LiSmP₄O₁₂ in No. 15; r2SCAN; vibrational entropy S_vib at T = 50 K 18 J/(mol K); vibrational entropy S_vib at T = 100 K 68 J/(mol K); vibrational entropy S_vib at T = 200 K 180 J/(mol K); vibrational entropy S_vib at T = 298 K 279 J/(mol K); vibrational entropy S_vib at T = 600 K 511 J/(mol K); vibrational entropy S_vib at T = 1000 K 716 J/(mol K)
KHTeOF₄ in No. 4; r2SCAN; vibrational entropy S_vib at T = 50 K 33.6 J/(mol K); vibrational entropy S_vib at T = 100 K 82.4 J/(mol K); vibrational entropy S_vib at T = 200 K 160.0 J/(mol K); vibrational entropy S_vib at T = 298 K 218.4 J/(mol K); vibrational entropy S_vib at T = 600 K 336.8 J/(mol K); vibrational entropy S_vib at T = 1000 K 430.4 J/(mol K)
chalcopyrite zinc germanium phosphide (ZnGeP2); r2SCAN, quasi-harmonic to first order, at constant pressure, with the electrons' part, if any; r2SCAN isobaric heat capacity at room temperature 88.0 J/(mol K) [observed: heat capacity = 92.8 J/(mol K) (single crystal)]
Ga4PAs3 in I-42m; PET-OMAD-S (machine-learned potential); lowest ω_opt(Γ) (< 0 if imaginary) 72.23 cm^-1; mean linear expansion coefficient α at room temperature 5.768 ×10⁻⁶ K⁻¹; mode-averaged Grüneisen parameter at room temperature 0.670; molar heat capacity at constant pressure and 300 K 184.72 J/(mol K); third-law entropy at 298.15 K 258.48 J/(mol K)
LaCu2GaSi in P4/nmm; r2SCAN; E_hull 0.0 meV atom⁻¹; cohesive energy per atom 4.41 eV atom⁻¹; electronic density of states at the Fermi level N(E_F) 0.40 per eV per atom; γ_band 4.70 mJ/(mol K²); density ρ 6.87 g/cc
EuCrAmZrO₆ in No. 216; r2SCAN+U; electronic density of states at the Fermi level N(E_F) 0.80 per eV per atom; γ_band 18.8 mJ/(mol K²); density ρ 8.31 g/cc; formation energy E_f calculated with spin–orbit coupling (SOC) -3.186 eV atom⁻¹; N(E_F) including spin-orbit coupling 0.99 per eV per atom
Y₃CoAu in No. 12; r2SCAN; E_hull 127 meV atom⁻¹; cohesive energy per atom 4.45 eV atom⁻¹; electronic density of states at the Fermi level N(E_F) 0.89 per eV per atom; γ_band 10.45 mJ/(mol K²); density ρ 7.17 g/cc; formation energy E_f calculated with spin–orbit coupling (SOC) -0.358 eV atom⁻¹
RuAl₃ in No. 194; PBEsol+DMFT; γ 2.512 mJ/(mol K²)
Cd₅ZnO₆ in No. 12; r2SCAN; isochoric molar heat capacity at 50 K 65 J/(mol K); isochoric molar heat capacity at 100 K 149 J/(mol K); isochoric molar heat capacity at 200 K 233 J/(mol K); isochoric molar heat capacity at 298 K 265 J/(mol K); isochoric molar heat capacity at 600 K 289 J/(mol K); isochoric molar heat capacity at 1000 K 295 J/(mol K)
Pd₂PtAl in No. 123; r2SCAN; lowest ω_opt(Γ) (< 0 if imaginary) 97.71 cm^-1; mean linear expansion coefficient α at room temperature 10.67 ×10⁻⁶ K⁻¹; mode-averaged Grüneisen parameter at room temperature 2.366; molar heat capacity at constant pressure and 300 K 96.72 J/(mol K); third-law entropy at 298.15 K 137.20 J/(mol K)
Th₅Pb₃ in No. 193; r2SCAN; E_hull 30 meV atom⁻¹; cohesive energy per atom 5.16 eV atom⁻¹; electronic density of states at the Fermi level N(E_F) 0.63 per eV per atom; γ_band 11.92 mJ/(mol K²); density ρ 11.49 g/cc; formation energy E_f calculated with spin–orbit coupling (SOC) -0.423 eV atom⁻¹
NH4In(C2O4)2·2H2O in P6222; r2SCAN+rVV10; vibrational entropy S_vib at T = 50 K 36 J/(mol K); vibrational entropy S_vib at T = 100 K 106 J/(mol K); vibrational entropy S_vib at T = 200 K 238 J/(mol K); vibrational entropy S_vib at T = 298 K 346 J/(mol K); vibrational entropy S_vib at T = 600 K 598 J/(mol K); vibrational entropy S_vib at T = 1000 K 830 J/(mol K)
YMgCu in C2/m; r2SCAN; E_hull 18 meV atom⁻¹; cohesive energy per atom 3.43 eV atom⁻¹; electronic density of states at the Fermi level N(E_F) 0.71 per eV per atom; γ_band 4.98 mJ/(mol K²); density ρ 4.50 g/cc
B20 manganese monosilicide (MnSi), at 10 GPa; PBEsol+DMFT; γ 9.128 mJ/(mol K²) [observed: MnSi (B20, P213) at ambient pressure: Sommerfeld coefficient = 36 mJ/(mol K²) (helical magnetic state)]
amorphous In89Hf11 oxide; r2SCAN+rVV10 (remark: a learned potential made the glass); vibrational entropy S_vib at room temperature 2.71 k_B per atom; ZPE 60.2 meV atom⁻¹
Sc₂RhCuIn₄ in No. 38; r2SCAN; E_hull 43 meV atom⁻¹; cohesive energy per atom 3.86 eV atom⁻¹; electronic density of states at the Fermi level N(E_F) 0.41 per eV per atom; γ_band 7.76 mJ/(mol K²); density ρ 7.47 g/cc
TaNb₂Se₅ in No. 11; PET-OMat, harmonic, at constant volume, on a structure that the potential relaxed and DFT didn't; harmonic heat capacity at 298 K by a learned potential 187.2 J/(mol K)
Ti₂Al₃ in No. 83; r2SCAN; E_hull 1 meV atom⁻¹; cohesive energy per atom 4.49 eV atom⁻¹; electronic density of states at the Fermi level N(E_F) 0.59 per eV per atom; γ_band 7.00 mJ/(mol K²); density ρ 3.69 g/cc
BiAl₂Se₄ in No. 126; PBEsol, harmonic, at constant volume; isochoric heat capacity at T = 298 K from harmonic lattice dynamics (DFT-PBEsol) 161.0 J/(mol K)
Co₅AlCu in No. 107; PBEsol+DMFT; γ 71.75 mJ/(mol K²)
RuGe in No. 221; r2SCAN; molar heat capacity at constant pressure and 300 K 47.74 J/(mol K); third-law entropy at 298.15 K 61.64 J/(mol K)
YAgGa in No. 189; r2SCAN; E_hull 32 meV atom⁻¹; cohesive energy per atom 3.82 eV atom⁻¹; electronic density of states at the Fermi level N(E_F) 0.57 per eV per atom; γ_band 4.05 mJ/(mol K²); density ρ 7.07 g/cc
W₅Pt₃ in No. 65; r2SCAN; E_hull 99 meV atom⁻¹; cohesive energy per atom 7.21 eV atom⁻¹; electronic density of states at the Fermi level N(E_F) 0.57 per eV per atom; γ_band 10.80 mJ/(mol K²); density ρ 20.24 g/cc; formation energy E_f calculated with spin–orbit coupling (SOC) -0.083 eV atom⁻¹
LaAgAuGe2 in I-4m2; r2SCAN; E_hull 0.0 meV atom⁻¹; cohesive energy per atom 4.19 eV atom⁻¹; electronic density of states at the Fermi level N(E_F) 0.26 per eV per atom; γ_band 3.10 mJ/(mol K²); density ρ 9.38 g/cc; formation energy E_f calculated with spin–orbit coupling (SOC) -0.597 eV atom⁻¹